First-principles data

SrZnB$_2$O$_5$ (space group C2, no. 5) / DFT-r2SCAN / isochoric heat capacity (50 K) 29.7 J/(mol K) / isochoric heat capacity (100 K) 68.4 J/(mol K) / isochoric heat capacity (200 K) 115.2 J/(mol K) / isochoric heat capacity (298 K) 144.9 J/(mol K) / isochoric heat capacity (600 K) 189.9 J/(mol K) / isochoric heat capacity (1000 K) 209.7 J/(mol K)
Pt$_6$AgSn (space group P4/mmm, no. 123) / DFT-r2SCAN / energy above hull 48 meV/atom / cohesive energy 5.20 eV/atom / states at Fermi level 1.03 per eV per atom / unenhanced Sommerfeld coefficient 19.44 mJ/(mol K²) / density 18.17 g/cm³ / formation energy with spin-orbit coupling -0.143 eV/atom